DFT results

Q: What does r2SCAN+rVV10 give for SbF3 (space group Pnma)?
A: The molar heat capacity at constant volume at 50 K is 26.8 J/(mol K), the molar heat capacity at constant volume at 100 K is 50.4 J/(mol K), the molar heat capacity at constant volume at 200 K is 75.6 J/(mol K), the molar heat capacity at constant volume at 298 K is 86.4 J/(mol K), the molar heat capacity at constant volume at 600 K is 96.0 J/(mol K) and the molar heat capacity at constant volume at 1000 K is 98.4 J/(mol K).
When SbF3 (Ama2) is measured, the heat capacity is 90.2 J/(mol K) (298.15 K).

Q: What does r2SCAN give for full-Heusler Ru2MnSi?
A: The molar heat capacity at constant volume at 50 K is 12.0 J/(mol K), the molar heat capacity at constant volume at 100 K is 45.2 J/(mol K), the molar heat capacity at constant volume at 200 K is 78.8 J/(mol K), the molar heat capacity at constant volume at 298 K is 89.2 J/(mol K), the molar heat capacity at constant volume at 600 K is 97.2 J/(mol K) and the molar heat capacity at constant volume at 1000 K is 98.8 J/(mol K).

Q: What does r2SCAN give for RbSmO2 (space group R-3m)?
A: The molar heat capacity at constant volume at 50 K is 25.2 J/(mol K), the molar heat capacity at constant volume at 100 K is 50.4 J/(mol K), the molar heat capacity at constant volume at 200 K is 78.0 J/(mol K), the molar heat capacity at constant volume at 298 K is 88.4 J/(mol K), the molar heat capacity at constant volume at 600 K is 96.8 J/(mol K) and the molar heat capacity at constant volume at 1000 K is 98.8 J/(mol K).

Task: estimate the r2SCAN+U result for Ba3CoSn2O9 (space group P-3m1).
Answer: molar heat capacity at constant volume at 50 K 60 J/(mol K), molar heat capacity at constant volume at 100 K 158 J/(mol K), molar heat capacity at constant volume at 200 K 267 J/(mol K), molar heat capacity at constant volume at 298 K 314 J/(mol K), molar heat capacity at constant volume at 600 K 357 J/(mol K) and molar heat capacity at constant volume at 1000 K 368 J/(mol K)

Q: What does r2SCAN give for hexagonal elpasolite Cs2NaAlF6?
A: The molar heat capacity at constant volume at 50 K is 62 J/(mol K), the molar heat capacity at constant volume at 100 K is 120 J/(mol K), the molar heat capacity at constant volume at 200 K is 186 J/(mol K), the molar heat capacity at constant volume at 298 K is 214 J/(mol K), the molar heat capacity at constant volume at 600 K is 239 J/(mol K) and the molar heat capacity at constant volume at 1000 K is 246 J/(mol K).

Q: What does r2SCAN+rVV10 give for Ba2YGaTe5 (space group Cmc21)?
A: The molar heat capacity at constant volume at 50 K is 122.4 J/(mol K), the molar heat capacity at constant volume at 100 K is 185.4 J/(mol K), the molar heat capacity at constant volume at 200 K is 213.3 J/(mol K), the molar heat capacity at constant volume at 298 K is 219.6 J/(mol K), the molar heat capacity at constant volume at 600 K is 223.2 J/(mol K) and the molar heat capacity at constant volume at 1000 K is 224.1 J/(mol K).

Task: estimate the r2SCAN result for tetragonal BaO2.
Answer: molar heat capacity at constant volume at 50 K 18.3 J/(mol K), molar heat capacity at constant volume at 100 K 41.7 J/(mol K), molar heat capacity at constant volume at 200 K 58.8 J/(mol K), molar heat capacity at constant volume at 298 K 64.5 J/(mol K), molar heat capacity at constant volume at 600 K 71.1 J/(mol K) and molar heat capacity at constant volume at 1000 K 73.5 J/(mol K)
Measurements on BaO2 (I4/mmm) find a heat capacity of 67.3 J/(mol K) (298.15 K).

Task: estimate the r2SCAN result for Ag2CdSiTeS3 (space group Cm).
Answer: molar heat capacity at constant volume at 50 K 76.8 J/(mol K), molar heat capacity at constant volume at 100 K 124.0 J/(mol K), molar heat capacity at constant volume at 200 K 166.4 J/(mol K), molar heat capacity at constant volume at 298 K 182.4 J/(mol K), molar heat capacity at constant volume at 600 K 194.4 J/(mol K) and molar heat capacity at constant volume at 1000 K 197.6 J/(mol K)

Q: What does r2SCAN+rVV10 give for Ba2N (space group R-3m)?
A: The molar heat capacity at constant volume at 50 K is 34.8 J/(mol K), the molar heat capacity at constant volume at 100 K is 54.9 J/(mol K), the molar heat capacity at constant volume at 200 K is 67.8 J/(mol K), the molar heat capacity at constant volume at 298 K is 71.4 J/(mol K), the molar heat capacity at constant volume at 600 K is 73.8 J/(mol K) and the molar heat capacity at constant volume at 1000 K is 74.4 J/(mol K).

Task: estimate the r2SCAN result for NASICON-type CsHf2(PO4)3.
Answer: molar heat capacity at constant volume at 50 K 63 J/(mol K), molar heat capacity at constant volume at 100 K 140 J/(mol K), molar heat capacity at constant volume at 200 K 239 J/(mol K), molar heat capacity at constant volume at 298 K 301 J/(mol K), molar heat capacity at constant volume at 600 K 389 J/(mol K) and molar heat capacity at constant volume at 1000 K 425 J/(mol K)

Task: estimate the r2SCAN+U result for Ag2ZnFeF7 (space group Imma).
Answer: molar heat capacity at constant volume at 50 K 74 J/(mol K), molar heat capacity at constant volume at 100 K 143 J/(mol K), molar heat capacity at constant volume at 200 K 214 J/(mol K), molar heat capacity at constant volume at 298 K 242 J/(mol K), molar heat capacity at constant volume at 600 K 265 J/(mol K) and molar heat capacity at constant volume at 1000 K 271 J/(mol K)

Task: estimate the r2SCAN+rVV10 result for stannite Cu2CdSiTe4 (space group I-42m).
Answer: molar heat capacity at constant volume at 50 K 84.0 J/(mol K), molar heat capacity at constant volume at 100 K 142.4 J/(mol K), molar heat capacity at constant volume at 200 K 179.2 J/(mol K), molar heat capacity at constant volume at 298 K 189.6 J/(mol K), molar heat capacity at constant volume at 600 K 196.8 J/(mol K) and molar heat capacity at constant volume at 1000 K 198.4 J/(mol K)

Task: estimate the r2SCAN result for Gd4Ru6O19 (space group I23).
Answer: molar heat capacity at constant volume at 50 K 96 J/(mol K), molar heat capacity at constant volume at 100 K 226 J/(mol K), molar heat capacity at constant volume at 200 K 435 J/(mol K), molar heat capacity at constant volume at 298 K 551 J/(mol K), molar heat capacity at constant volume at 600 K 670 J/(mol K) and molar heat capacity at constant volume at 1000 K 702 J/(mol K)

Task: estimate the r2SCAN+rVV10 result for Hg2CdSe2S (space group Cmc21).
Answer: molar heat capacity at constant volume at 50 K 71.4 J/(mol K), molar heat capacity at constant volume at 100 K 110.4 J/(mol K), molar heat capacity at constant volume at 200 K 136.8 J/(mol K), molar heat capacity at constant volume at 298 K 143.4 J/(mol K), molar heat capacity at constant volume at 600 K 148.2 J/(mol K) and molar heat capacity at constant volume at 1000 K 148.8 J/(mol K)

Q: What does r2SCAN give for Ge2P2S6 (space group P21/c)?
A: The molar heat capacity at constant volume at 50 K is 65 J/(mol K), the molar heat capacity at constant volume at 100 K is 126 J/(mol K), the molar heat capacity at constant volume at 200 K is 188 J/(mol K), the molar heat capacity at constant volume at 298 K is 215 J/(mol K), the molar heat capacity at constant volume at 600 K is 239 J/(mol K) and the molar heat capacity at constant volume at 1000 K is 246 J/(mol K).

Q: What does r2SCAN give for Zr4ON3 (space group Cmmm)?
A: The molar heat capacity at constant volume at 50 K is 21.6 J/(mol K), the molar heat capacity at constant volume at 100 K is 70.4 J/(mol K), the molar heat capacity at constant volume at 200 K is 132.0 J/(mol K), the molar heat capacity at constant volume at 298 K is 161.6 J/(mol K), the molar heat capacity at constant volume at 600 K is 188.8 J/(mol K) and the molar heat capacity at constant volume at 1000 K is 195.2 J/(mol K).

Q: What does r2SCAN give for Ba2IrO6 (space group P63mc)?
A: The molar heat capacity at constant volume at 50 K is 55.8 J/(mol K), the molar heat capacity at constant volume at 100 K is 100.8 J/(mol K), the molar heat capacity at constant volume at 200 K is 153.0 J/(mol K), the molar heat capacity at constant volume at 298 K is 181.8 J/(mol K), the molar heat capacity at constant volume at 600 K is 211.5 J/(mol K) and the molar heat capacity at constant volume at 1000 K is 219.6 J/(mol K).

Task: estimate the r2SCAN result for V2Cu3Sb4 (space group P63/mmc).
Answer: molar heat capacity at constant volume at 50 K 88.2 J/(mol K), molar heat capacity at constant volume at 100 K 157.5 J/(mol K), molar heat capacity at constant volume at 200 K 201.6 J/(mol K), molar heat capacity at constant volume at 298 K 213.3 J/(mol K), molar heat capacity at constant volume at 600 K 221.4 J/(mol K) and molar heat capacity at constant volume at 1000 K 223.2 J/(mol K)

Task: estimate the r2SCAN result for Na3B20 (space group Cmmm).
Answer: molar heat capacity at constant volume at 50 K 23 J/(mol K), molar heat capacity at constant volume at 100 K 80 J/(mol K), molar heat capacity at constant volume at 200 K 205 J/(mol K), molar heat capacity at constant volume at 298 K 308 J/(mol K), molar heat capacity at constant volume at 600 K 469 J/(mol K) and molar heat capacity at constant volume at 1000 K 531 J/(mol K)

Q: What does r2SCAN give for Mg31ZnO32 (space group Pm-3m)?
A: The molar heat capacity at constant volume at 50 K is 32 J/(mol K), the molar heat capacity at constant volume at 100 K is 262 J/(mol K), the molar heat capacity at constant volume at 200 K is 858 J/(mol K), the molar heat capacity at constant volume at 298 K is 1178 J/(mol K), the molar heat capacity at constant volume at 600 K is 1472 J/(mol K) and the molar heat capacity at constant volume at 1000 K is 1549 J/(mol K).

Q: What does r2SCAN+U+rVV10 give for MoOF3 (space group Cm)?
A: The molar heat capacity at constant volume at 50 K is 18.0 J/(mol K), the molar heat capacity at constant volume at 100 K is 47.0 J/(mol K), the molar heat capacity at constant volume at 200 K is 81.0 J/(mol K), the molar heat capacity at constant volume at 298 K is 97.5 J/(mol K), the molar heat capacity at constant volume at 600 K is 116.0 J/(mol K) and the molar heat capacity at constant volume at 1000 K is 121.0 J/(mol K).

Task: estimate the r2SCAN result for SnV4O12 (space group C2).
Answer: molar heat capacity at constant volume at 50 K 61 J/(mol K), molar heat capacity at constant volume at 100 K 139 J/(mol K), molar heat capacity at constant volume at 200 K 243 J/(mol K), molar heat capacity at constant volume at 298 K 303 J/(mol K), molar heat capacity at constant volume at 600 K 379 J/(mol K) and molar heat capacity at constant volume at 1000 K 406 J/(mol K)

Task: estimate the r2SCAN result for FeV2Se4 (space group Cm).
Answer: molar heat capacity at constant volume at 50 K 46.9 J/(mol K), molar heat capacity at constant volume at 100 K 109.9 J/(mol K), molar heat capacity at constant volume at 200 K 153.3 J/(mol K), molar heat capacity at constant volume at 298 K 164.5 J/(mol K), molar heat capacity at constant volume at 600 K 172.2 J/(mol K) and molar heat capacity at constant volume at 1000 K 173.6 J/(mol K)

Task: estimate the r2SCAN+U result for Mg2CoF6 (space group R3).
Answer: molar heat capacity at constant volume at 50 K 21.6 J/(mol K), molar heat capacity at constant volume at 100 K 74.7 J/(mol K), molar heat capacity at constant volume at 200 K 151.2 J/(mol K), molar heat capacity at constant volume at 298 K 184.5 J/(mol K), molar heat capacity at constant volume at 600 K 213.3 J/(mol K) and molar heat capacity at constant volume at 1000 K 220.5 J/(mol K)